Computed values

r2SCAN+U gives AgMnV2O7 (space group C2) a field gradient Vzz (V) of 4.28 ×10²¹ V/m², a field gradient's asymmetry (V) of 0.17, a quadrupole coupling size (V) of 5.38 MHz and a highest NQR line (V) of 1.15 MHz.
r2SCAN+U predicts that MgFeTiO4 (space group P41) has a field gradient Vzz (Mg) of 0.36 ×10²¹ V/m², a field gradient's asymmetry (Mg) of 0.57, a quadrupole coupling size (Mg) of 1.74 MHz, a highest NQR line (Mg) of 0.493 MHz, a field gradient Vzz (Fe) of 16.8 ×10²¹ V/m² and a field gradient's asymmetry (Fe) of 0.45.
DFT (r2SCAN) gives CaAgO2 (space group Pmma) a field gradient Vzz (Ag) of -6.80 ×10²¹ V/m², a field gradient's asymmetry (Ag) of 0.15, a field gradient Vzz (Ca) of -1.59 ×10²¹ V/m², a field gradient's asymmetry (Ca) of 0.22, a quadrupole coupling size (Ca) of 1.57 MHz and a highest NQR line (Ca) of 0.335 MHz.
DFT (r2SCAN) predicts that Cu15Al4Sn (space group P4/mmm) has a field gradient Vzz (Sn) of 1.75 ×10²¹ V/m² and a field gradient's asymmetry (Sn) of 0.00.